compound  space group  case  method  remark  result
YAM (YAM)  -  interstitial aluminum (Alᵢ), in the growth environment that most promotes this defect  r²SCAN with HSE06 band edges  further charges may be stable  formation energy with Fermi level at valence band top (charge +3) -11.00 eV; formation energy with Fermi level at valence band top (charge +1) -1.64 eV; formation energy with Fermi level at valence band top (charge 0) 3.85 eV; formation energy with Fermi level at valence band top (charge -1) 9.48 eV; formation energy with Fermi level at valence band top (charge -2) 15.21 eV; formation energy with Fermi level at valence band top (charge -3) 20.75 eV
AlMo4Se8  F-43m  -  r²SCAN  -  density 6.43 g/cm³
Rb2CdZnF6  Fm-3m  -  PET-MAD-S 1.6 (machine-learned potential)  without LO-TO splitting  highest zone-center phonon 507 cm⁻¹
ZnPS₃/WSi₂N₄ heterobilayer  -  -  r²SCAN+rVV10  -  binding energy 17.30 meV/Å²; spacing 3.342 Å; interface dipole 0.074 eV
3R-lithium titanium disulfide  R3̄m  neutral vacancy on the titanium sublattice (VTi), 52-atom cell, chemical potentials of the pure elements  r²SCAN+rVV10  -  formation energy 3.0 eV
cubic CoSi₆₄  P4̄3m  -  r²SCAN  metallic, and in good metals electrons carry most of the heat  bulk over shear modulus 1.52; longitudinal sound speed 8.72 km/s; transverse sound speed 5.16 km/s; mean sound speed 5.72 km/s; Debye temperature 629 K; minimum lattice thermal conductivity 1.4 W/(m K)
trigonal Ga₃AlN₂P₂  P3m1  ε = +1.5% along [112̄0], all other strain components zero  GGA-PBEsol  doubtful  phonon-limited resistivity at 300 K 55 μΩ cm
hexagonal LiSnP  P6₃mc  -  r²SCAN+rVV10  -  exfoliation energy 37.8 meV/Å²
NbCrTe5  P21/m  (010) surface, 9.3 Å film  HISS  doubtful  calculated band gap 0.3 eV
trigonal SrHfP₂O₈  P3̄m1  -  GGA-PBEsol  -  formation energy -2.9 eV per atom
rhombohedral RhS₂Br₁₂  R3̄m  -  r²SCAN+rVV10  has imaginary modes  most imaginary phonon frequency -16 cm-1
Ba3BiBO3  P63/mmc  temperature: 900, bands: hse06, carriers: holes, doping: 19  strained cells' stresses (r²SCAN+rVV10)  -  longitudinal modulus, as AMSET was given it 87 GPa
tetragonal Zr₃Mn₂Ga  P4/mmm  -  r²SCAN  -  calculated band gap 0.0 eV
cubic ZrRh₃(111)/hexagonal MoS₂(0001) junction  -  -  r²SCAN+rVV10  this method failed a lab check: work of separation  work of separation 1.97 J/m²
rhombohedral SrCa₈As₆  R3̄  lanthanum incorporated on the calcium sublattice (LaCa), multiplicity 6, Wyckoff letter c, fractional position 0, 0, 0.33  r²SCAN+rVV10 with HSE06 band edges  further charges may be stable  unpaired electrons (charge +1) 0.00; unpaired electrons (charge 0) 1
orthorhombic ordered Mg₀.₇₅Hg₀.₂₅O  Pmmm  -  GGA-PBEsol  -  lowest optical phonon at the zone centre (negative if imaginary) -77.05 cm⁻¹
orthorhombic RbBaBr₃  Pnma  -  r²SCAN+rVV10  -  hole mass (along a) 1.6 m_e; hole mass (along b) 4.9 m_e; hole mass (along c) 12 m_e
cubic rubidium lead fluoride  -  -  r²SCAN  -  r2SCAN gap without the coupling 3.34 eV
monoclinic La₂HfO₅  C2/c  for T = 300 K  r²SCAN  -  frequency below which heat is carried in 100 nm grains (50%) 65 cm-1; frequency below which heat is carried in 100 nm grains (90%) 291 cm-1
cubic W₃Al  Fm3̄m  -  r²SCAN  -  spin polarisation of the current, negative for the minority spin 0.00 %; lowest plasma frequency of any direction 5.82 eV; highest plasma frequency of any direction 5.82 eV; resistivity times mean free path 7.8 10⁻¹⁶ Ω m²; resistivity times mean free path, along the best axis 7.8 10⁻¹⁶ Ω m²; resistivity times mean free path, along the worst axis 7.8 10⁻¹⁶ Ω m²
sulphotsumoite (Bi₃Te₂S)  -  electrons  HSE06 + SOC  -  Seebeck coefficient at 600 K (doping 1e+20 per cm³) -45 μV/K
tetragonal Rh₂Ir  I4/mmm  -  r²SCAN  -  interband ε2 (0.5 eV) 168; interband ε2 (0.75 eV) 77; interband ε2 (1 eV) 58; interband ε2 (1.25 eV) 50; interband ε2 (1.5 eV) 46; interband ε2 (2 eV) 36
monoclinic Hf₅TaC₆  C2/m  dilute Al solute  r²SCAN  it replaces Hf; with a chemical potential of -2.21 eV for the replaced atom  heat of solution from its element 1.31 eV
tetragonal V₄CrCN₄  I4mm  -  GGA-PBEsol  -  volume 9 Å³ per atom
Cu2Ga2O5  P4/mmm  -  r²SCAN  -  formation energy -1.3 eV per atom
tetragonal NiAuGa₄  P4/mmm  -  r²SCAN  -  nearest neighbours (Ni–Ga) 2.42 Å; nearest neighbours (Au–Ga) 2.66 Å
tetragonal Mo₃B₂(201)/cubic TiNiSn(110) stack  -  -  r²SCAN+rVV10 with HSE06 band edges  this method failed a lab check: a barrier's change between two metals on one substrate  electron barrier -0.01 eV; hole barrier 0.61 eV
rhombohedral Ta₃Sb(PO₄)₆  R3  -  r²SCAN  -  elastic constant (C15) 2.8 GPa
tetragonal CsRbCd₂Sb₂  P4mm  -  r²SCAN  -  density of states within about 0.4 eV of the Fermi level 0.110 states/eV per atom
M-type LuTaO4  C2/c  (010) surface, ending in 2 O over Lu, from the bulk band edges  r²SCAN  -  surface electron affinity 3.4 eV
rhombohedral Ba₃Pt₈Au  R3m  -  r²SCAN  -  volume 20 Å³ per atom
rhombohedral CaY₃H₆  R3̄m  -  r²SCAN  -  mass that the first step gives off as H2 1.93 %